HfTaRu2 [Fm-3m]
functional: r2SCAN
volume per atom: 16.2 Å³/atom

Bi2O2Se [No. 139], -1.6% uniaxial strain along [100]
functional: r2SCAN
computed E_g: 0.78 eV

Pd4BH3 [No. 55], (010) surface plane
functional: r2SCAN
E_vac − E_F: 5.13 eV

Au3In2Ga [C2/c]
functional: r2SCAN
density of electronic states at ε_F: 0.39 per eV per atom

MgWO4 [No. 15]
functional: r²SCAN+rVV10 shifted to the HSE06 gap
direct absorption onset at α = 1 μm⁻¹: 5.49 eV
computed energy difference ΔE (absorption onset minus band gap): 0.17 eV
direct absorption onset at α = 10 μm⁻¹: 5.85 eV
α_dir(589 nm): 0.00 per μm
ideal solar conversion efficiency of a 0.5 micron thick PV cell without phonon-assisted absorption: 0.0 %

ZrTe5 [No. 63], free holes
functional: r²SCAN + spin-orbit coupling
remark: The undoped crystal's own electrons and holes change the coefficient by 10 μV/K or more up to 10¹⁹ per cm³ at 300 K, up to 10²⁰ at 600 K and up to 10²⁰ at 900 K, and the second set's often at heavier doping and lower temperature too. Those values, of which some even have their sign reversed, hang on the gap, and on giving electrons and holes the same relaxation time. r2SCAN usually makes a gap too narrow. HSE06 gives these bands a gap of 0.07 eV
Seebeck coefficient S at T = 900 K and doping concentration 1e+18 cm⁻³: -29 μV K⁻¹
Seebeck coefficient S at T = 900 K and doping concentration 1e+20 cm⁻³: 85 μV K⁻¹
Seebeck coefficient S at T = 900 K and doping concentration 1e+21 cm⁻³: 55 μV K⁻¹

PbCu(HF2)F4 [No. 2]
functional: HSE06
computed E_g: 2.39 eV

double perovskite Cs2KScCl6, n-type conduction
functional: r²SCAN + spin-orbit coupling
Seebeck coefficient S at room temperature and doping concentration 1e+18 cm⁻³: -751 μV K⁻¹
Seebeck coefficient S at room temperature and doping concentration 1e+19 cm⁻³: -552 μV K⁻¹
Seebeck coefficient S at room temperature and doping concentration 1e+20 cm⁻³: -354 μV K⁻¹
Seebeck coefficient S at room temperature and doping concentration 1e+21 cm⁻³: -154 μV K⁻¹

Ta3Co5 [No. 63]
functional: r2SCAN
volume per atom: 13.3 Å³/atom

Rb2MgHgF6 [No. 225]
functional: r²SCAN shifted to the HSE06 gap
n_∞: 1.52
electronic contribution to the dielectric constant: 2.31
refractive index n (λ = 589 nm): 1.53
ν_d: 67
direct absorption onset at α = 1 μm⁻¹: 6.05 eV
computed energy difference ΔE (absorption onset minus band gap): 0.90 eV

ZnP2 [No. 33], free holes
functional: r²SCAN + spin-orbit coupling
peak thermoelectric power factor per relaxation time at room temperature: 27 ×10¹⁰ W/(m K² s)
peak thermoelectric power factor per relaxation time at 600 K: 72 ×10¹⁰ W/(m K² s)
peak thermoelectric power factor per relaxation time at 900 K: 98 ×10¹⁰ W/(m K² s)

CaBi2Cu2O4Se2 [No. 139]
functional: r²SCAN+rVV10
width of the photon-energy range with hyperbolic dispersion: 0.00 eV
interband ε_2 averaged over 800–2500 nm: 6.9

Sc2Co2MnFeGe4 [No. 21]
functional: LDA
remark: not the ground state; doubtful
volume per atom: 14.3 Å³/atom

Tl2NiAs2O6 [No. 2]
functional: r²SCAN+U+rVV10 shifted to the HSE06 gap
589 nm index of refraction with vibration direction nearly normal to (001): 2.08
principal refractive index at 589 nm (8° from a): 2.12
refractive index n at 12° from [010] (λ = 589 nm): 2.26

Te64Ge28Sn8 glass
functional: r²SCAN+rVV10
remark: a learned potential made the glass
specific heat capacity in the harmonic approximation at 100 K: 0.181 J/(g K)
specific heat capacity in the harmonic approximation at 150 K: 0.202 J/(g K)
specific heat capacity in the harmonic approximation at 200 K: 0.211 J/(g K)
specific heat capacity in the harmonic approximation at 250 K: 0.215 J/(g K)
specific heat capacity in the harmonic approximation at room temperature: 0.218 J/(g K)
specific heat capacity in the harmonic approximation at 400 K: 0.220 J/(g K)

ScBiO4 [No. 65]
functional: r2SCAN
hole effective mass m_h* harmonically averaged over directions: 1.659 mₑ
median ħω of optical transitions: 6.583 eV

Al2SbP [No. 122]
functional: HSE06
enthalpy of formation: -0.36 eV atom⁻¹

CeRu2Al10 [No. 63]
functional: r2SCAN
elastic stiffness C11: 240 GPa
elastic stiffness C12: 52.3 GPa
elastic stiffness C13: 54.0 GPa
elastic stiffness C22: 268 GPa
elastic stiffness C23: 52.7 GPa
elastic stiffness C33: 231 GPa

MgGaAlTeSe3 [P1]
functional: r2SCAN
remark: signs depend on the cell's orientation
second harmonic generation (SHG) coefficient d14: -24.3 pm/V
second harmonic generation (SHG) coefficient d11: -6.82 pm/V
second harmonic generation (SHG) coefficient d13: -6.21 pm/V
second harmonic generation (SHG) coefficient d32: -5.35 pm/V
second harmonic generation (SHG) coefficient d23: 4.96 pm/V
second harmonic generation (SHG) coefficient d33: -3.47 pm/V

C4H14N3O12S2Tb [No. 2]
functional: r²SCAN+rVV10
remark: 4f levels left out
computed E_g (direct): 3.48 eV

BC9N2Br2Cl5F2 [No. 2]
functional: r²SCAN+rVV10
m*_DOS (electrons): 6.5 mₑ
effective density of states in the conduction band at room temperature: 4.2e+20 cm⁻³
E_CB2 − E_CB1: 0.02 eV
hole eff. mass: 9.0 mₑ
hole density-of-states effective mass: 7.8 mₑ
effective density of states at the valence band edge at room temperature: 5.5e+20 cm⁻³

Fr3La(PO4)2 [No. 164]
functional: r²SCAN shifted to the HSE06 gap
direct absorption onset at α = 1 μm⁻¹: 6.16 eV
computed energy difference ΔE (absorption onset minus band gap): 0.30 eV
direct absorption onset at α = 10 μm⁻¹: 6.46 eV
α_dir(589 nm): 0.00 per μm
ideal solar conversion efficiency of a 0.5 micron thick PV cell without phonon-assisted absorption: 0.0 %

Nb5RhIr4 [No. 123]
functional: r2SCAN
abs. cross section per particle volume (small sphere in water, 400–700 nm): 8.3 μm²/μm³
abs. cross section per particle volume (small sphere in water, 700–1350 nm): 6.3 μm²/μm³

BaTe [P63/mmc], Sm on Ba's site, in the growth that favours it most
functional: r²SCAN+rVV10 with HSE06 band edges
remark: further charges may be stable
midgap formation energy: 0.02 eV